{"formula": "orthorhombic GeO (germanium monoxide)", "sg": "Pmn2₁", "xc": "r²SCAN and r²SCAN+rVV10", "remark": "signs depend on the cell's orientation", "ionic contribution to the electro-optic coefficient r33 [pm/V]": -1.98, "ionic contribution to the electro-optic coefficient r23 [pm/V]": -0.22, "ionic contribution to the electro-optic coefficient r42 [pm/V]": -0.16, "ionic contribution to the electro-optic coefficient r13 [pm/V]": -1.44, "ionic contribution to the electro-optic coefficient r51 [pm/V]": 0.14}
{"formula": "rhombohedral C₃HfTa₂V", "sg": "R3m", "xc": "PET-OMat-S (machine-learned potential)", "cell volume per atom [Å³/atom]": 12}
{"formula": "Al2SiSe", "sg": "I-42d", "xc": "HSE06+SOC", "σ/τ (undoped, 900 K) [×10¹⁸ per Ω m s]": 0.00023}
{"formula": "rhombohedral O₆ScY₃", "sg": "R3̄", "case": "conduction electrons", "xc": "HSE06+SOC", "highest power factor normalised by the relaxation time at 300 K with a Seebeck coefficient of magnitude no less than 100 microvolts per K [×10¹⁰ W/(m K² s)]": 3.1, "highest power factor normalised by the relaxation time at 600 K with a Seebeck coefficient of magnitude no less than 100 microvolts per K [×10¹⁰ W/(m K² s)]": 8.6}
{"formula": "FeB-type HfB", "sg": "Pnma", "xc": "DFT (r2SCAN)", "max. phonon frequency [cm-1]": 644, "mean vibrational frequency [cm-1]": 333, "Debye temperature from the mean phonon frequency [K]": 638, "largest phonon band gap [cm-1]": 227, "zero-point vibrational energy [meV per atom]": 61.9, "specific heat at constant volume at 298 K [J/(g K)]": 0.206}
{"formula": "orthorhombic LaOF (lanthanum oxyfluoride)", "sg": "Pnma", "xc": "DFT (r2SCAN)", "r2SCAN gap without SOC [eV]": 5.17}
{"formula": "orthorhombic Ba₂CaF₆", "sg": "Immm", "xc": "DFT (r2SCAN)", "√⟨u_a²⟩ of F at 298 K [Å]": 0.125, "root-mean-square displacement of fluorine atoms along b at 298 K [Å]": 0.111, "rms displacement of F along c at 298 K [Å]": 0.113}
{"formula": "monoclinic CsMo₂O₈Y", "sg": "P2/c", "xc": "DFT (r2SCAN)", "computed band gap [eV]": 3.9}
{"formula": "orthorhombic KMgPO₄·6H₂O", "sg": "Pmn2₁", "xc": "r²SCAN+rVV10", "exfoliation energy without layer relaxation [meV/Å^2]": 212.0, "interlayer spacing in the crystal [Å]": 6.10, "closest interlayer contact distance [Å]": 1.58}
{"formula": "monoclinic BaF₇W", "sg": "P2₁/c", "xc": "hybrid DFT (HSE06)", "computed smallest valence-to-conduction band separation at the same k-point [eV]": 2.21}
{"formula": "orthorhombic AgAlZn₂", "sg": "Pmmn", "xc": "PET-OMAD-S (machine-learned potential)", "lowest optical phonon frequency at Γ (imaginary shown as negative) [cm-1]": 47.67}
{"formula": "hexagonal GePdTi", "sg": "P6̄2m", "xc": "DFT (r2SCAN)", "one-dimensional rms displacement of Ti atoms at 0 K [Å]": 0.044, "one-dimensional rms displacement of Pd atoms at 0 K [Å]": 0.038, "one-dimensional rms displacement of Ge atoms at 0 K [Å]": 0.039}
{"formula": "CoCuO4", "sg": "I41md", "case": "at 4 GPa", "xc": "DFT (r2SCAN)", "cell volume per atom [Å³/atom]": 9}
{"formula": "monoclinic C₁₂H₁₀CdCl₂N₆S₂", "sg": "P2/c", "xc": "r²SCAN+rVV10", "shortest N–H bond length [Å]": 1.03, "shortest C–H bond length [Å]": 1.08, "shortest C–N bond length [Å]": 1.18, "minimum N–N interatomic distance [Å]": 1.26, "minimum C–C interatomic distance [Å]": 1.37, "shortest C–S bond length [Å]": 1.61}
{"formula": "monoclinic B₃LaMg₄O₁₀", "sg": "Cm", "xc": "hybrid DFT (HSE06)", "computed band gap [eV]": 5.5}
{"formula": "Mg2ZnRuO6", "sg": "R3", "xc": "DFT (r2SCAN)", "shear modulus G [GPa]": 50.7, "Young modulus [GPa]": 136, "transverse contraction ratio": 0.34, "volumetric mass density [g/cm3]": 4.98, "inverse volume compressibility [GPa]": 143, "universal anisotropy index A^U": 1.9}
{"formula": "orthorhombic AlGa₃Ru₄", "sg": "Pmmm", "xc": "DFT (r2SCAN)", "plasma frequency ω_p [eV]": 6.80, "root mean square (RMS) electron velocity on the Fermi surface [×10⁵ m/s]": 5.32, "ρλ [×10⁻¹⁶ Ω m²]": 6.54, "min. plasma freq. [eV]": 6.14, "maximum Drude plasma frequency [eV]": 7.22, "ρ_0λ along the best axis [×10⁻¹⁶ Ω m²]": 5.64}
{"formula": "orthorhombic Ca₂SnO₄ (calcium orthostannate)", "sg": "Cmce", "case": "holes", "xc": "r²SCAN+SOC", "Seebeck coefficient at 900 K and a carrier concentration of 1e+18 cm⁻³ [uV/K]": 896, "Seebeck coefficient at 900 K and a carrier concentration of 1e+19 cm⁻³ [uV/K]": 698, "Seebeck coefficient at 900 K and a carrier concentration of 1e+20 cm⁻³ [uV/K]": 499, "Seebeck coefficient at 900 K and a carrier concentration of 1e+21 cm⁻³ [uV/K]": 302}
{"formula": "cubic Cs₂CuCmBr₆", "sg": "Fm3̄m", "xc": "hybrid DFT (HSE06)", "computed band gap [eV]": 3.7}
{"formula": "orthorhombic Ge₂SeTe", "sg": "Pmc2₁", "xc": "r²SCAN+rVV10", "E_hull [meV per atom]": 66, "cohesive energy E_c [eV/atom]": 3.42, "volumetric mass density [g/cm3]": 5.76, "spin-orbit-corrected formation energy per atom [eV/atom]": -0.085}
{"formula": "monoclinic BiLaSe₄Tl₂", "sg": "P2/m", "case": "neutral antisite selenium on the bismuth sublattice (Se_Bi), 32 atoms per supercell, pure elements as reference", "xc": "PET-OMat-S (machine-learned potential)", "energy of formation [eV]": 2.3}
{"formula": "BaTiNb2O8", "sg": "P-3m1", "case": "+1.5% uniaxial strain along [11-20]", "xc": "rev-vdW-DF2", "cell volume per atom [Å³/atom]": 17}
{"formula": "tetragonal Ba₂InO₄", "sg": "I4/mmm", "xc": "hybrid DFT (HSE06)", "near-Fermi-level density of states (DOS, window half-width ≈ 0.2 eV) [states/eV per atom]": 0.419, "arithmetic mean of the Voigt and Reuss shear moduli [GPa]": 47.22, "Young's modulus (Voigt–Reuss–Hill average) [GPa]": 122.0, "C11 [GPa]": 165.8, "C12 [GPa]": 58.10, "C13 [GPa]": 64.86}
{"formula": "CaF2", "sg": "Fm-3m", "case": "vacancy of Ca next to a vacancy of F", "xc": "DFT (r2SCAN)", "complex binding energy (energy cost of separating the pair) for V_Ca′ + V_F• ⇌ (V_Ca-V_F)× [eV]": 0.94, "complex binding energy (energy cost of separating the pair) for V_Ca′′ + V_F• ⇌ (V_Ca-V_F)′ [eV]": 1.42, "complex binding energy (energy cost of separating the pair) for V_Ca′′ + V_F× ⇌ (V_Ca-V_F)′′ [eV]": 0.13}